{"formula": "Ca2V2O7", "sg": "C2/m", "xc": "a learned potential, harmonic, on a structure that the potential relaxed and DFT didn't", "ratio of the lowest phonon gap's upper edge to its lower (1 if there is no gap) by a learned potential": 1.06, "zero-point energy by a learned potential [meV per atom]": 71.5, "vibrational entropy at 298 K by a learned potential [J/(mol K)]": 223, "experimental value": "Ca2V2O7 (P-1): standard entropy = 220.5 J/(mol K) (298 K)"}
{"formula": "RhNi3Pt", "sg": "Cm", "xc": "PBEsol+DMFT", "electronic heat capacity coefficient γ [mJ/(mol K²)]": 42.220}
{"formula": "Ca3Sn4Te8", "sg": "C2/m", "xc": "r2SCAN+rVV10", "energy above hull [meV/atom]": 58, "cohesive energy [eV/atom]": 3.57, "states at Fermi level [per eV per atom]": 0.23, "unenhanced Sommerfeld coefficient [mJ/(mol K²)]": 8.0, "density [g/cm³]": 5.40, "formation energy with spin-orbit coupling [eV/atom]": -0.859}
{"formula": "IrCuO4", "sg": "I4_1md", "xc": "PBEsol+DMFT", "electronic heat capacity coefficient γ [mJ/(mol K²)]": 6.342}
{"formula": "ScFe3Rh4", "sg": "P4/mmm", "xc": "DFT (r2SCAN)", "energy above hull [meV/atom]": 30, "cohesive energy [eV/atom]": 5.39, "states at Fermi level [per eV per atom]": 0.67, "unenhanced Sommerfeld coefficient [mJ/(mol K²)]": 12.64, "density [g/cm³]": 9.18}
{"formula": "ScNbCu4Ga2", "sg": "P4/mmm", "xc": "PBEsol+DMFT", "electronic heat capacity coefficient γ [mJ/(mol K²)]": 19.416}
{"formula": "Cu3Ge", "sg": "P6_3/mmc", "xc": "r2SCAN, quasi-harmonic to first order, at constant pressure, with the electrons' part, if any", "heat capacity at constant pressure at 300 K by r2SCAN [J/(mol K)]": 100.4}
{"formula": "C8H10BrNO", "sg": "P-1", "xc": "r2SCAN+rVV10", "vibrational entropy (50 K) [J/(mol K)]": 29, "vibrational entropy (100 K) [J/(mol K)]": 78, "vibrational entropy (200 K) [J/(mol K)]": 155, "vibrational entropy (298 K) [J/(mol K)]": 223, "vibrational entropy (600 K) [J/(mol K)]": 397, "vibrational entropy (1000 K) [J/(mol K)]": 580}